1. rubidium hexafluoridobromate(V) (R-3m, rhombohedral), same cell size and shape as CsBrF6: r²SCAN bulk modulus B_0 8 GPa
2. Ag2HgSnS4 (Pmn2_1, orthorhombic): r2SCAN+rVV10 bulk modulus B_0 59 GPa
3. BaRu3Sn6 (Cmcm, orthorhombic): r²SCAN bulk modulus B_0 73 GPa
4. Ba4Fe2S4I5 (I4/m, tetragonal): r²SCAN bulk modulus B_0 28 GPa
5. Pt2ScO6 (P-31m): r²SCAN bulk modulus B_0 185 GPa
6. LaPd6Bi (P4/mmm, tetragonal): r²SCAN bulk modulus B_0 128 GPa
7. InAlPSb (Pmc2_1, orthorhombic): DFT-LDA bulk modulus B_0 64 GPa
8. La2Pd3AuZn4 (P-4m2): r²SCAN bulk modulus B_0 96 GPa
9. NiRh2Te4 (C2/m): r²SCAN bulk modulus B_0 76 GPa
10. Sb4TeS5 (Pmn2_1, orthorhombic): r2SCAN+D4 bulk modulus B_0 21 GPa
11. Pb3CdI8 (R-3m, rhombohedral): r2SCAN+rVV10 bulk modulus B_0 15 GPa
12. monoclinic AlNbO4 (C2/m): r²SCAN bulk modulus B_0 194 GPa
13. MgCdInAsSe2 (P3m1, trigonal): r²SCAN bulk modulus B_0 52 GPa
14. CsMgPO4·6H2O (F-43m): r²SCAN bulk modulus B_0 50 GPa
15. MnRhSb (P4/nmm, tetragonal): r²SCAN bulk modulus B_0 98 GPa
16. Ba6Rh2PtAg (R3, rhombohedral): r²SCAN bulk modulus B_0 25 GPa
17. TcIr3 (P63/mmc): r²SCAN bulk modulus B_0 373 GPa
18. MgZnSi2P4 (Pc, monoclinic): r2SCAN+rVV10 bulk modulus B_0 87 GPa
19. silver copper selenide (Cmcm, orthorhombic): r²SCAN bulk modulus B_0 44 GPa
20. BaSrZnS3 (Pnma): r2SCAN+rVV10 bulk modulus B_0 53 GPa
21. BaAg3Ga (Fmm2, orthorhombic): r²SCAN bulk modulus B_0 55 GPa
22. scandium orthoaluminate perovskite: r²SCAN bulk modulus B_0 230 GPa [measured: bulk modulus = 232 GPa (orthorhombic perovskite, 298 K)]
23. La4MgAg3 (Pmmm): r²SCAN bulk modulus B_0 48 GPa
24. Sc3Fe2Cu6Ni (R-3m, rhombohedral): PET-OMat-S (machine-learned potential) bulk modulus B_0 116 GPa
25. Ba2MnTiO6 (Fm-3m, cubic): r2SCAN+U bulk modulus B_0 176 GPa
26. SrCeBiAuO6 (Pm, monoclinic): GGA-PBEsol bulk modulus B_0 100 GPa
27. MgFeP (Pnma, orthorhombic): r²SCAN bulk modulus B_0 92 GPa
28. Fe5Pt3 (I4/mmm, tetragonal): GGA-PBEsol bulk modulus B_0 211 GPa
29. FePd10B3 (Fm-3m, cubic): r²SCAN bulk modulus B_0 202 GPa
30. Sr5ZnTl4 (P4/mmm, tetragonal): r²SCAN bulk modulus B_0 30 GPa
31. melilite-type Pr2Be2GeO7: r²SCAN bulk modulus B_0 157 GPa
32. Ti2Mo2C3 (R-3m): r²SCAN bulk modulus B_0 276 GPa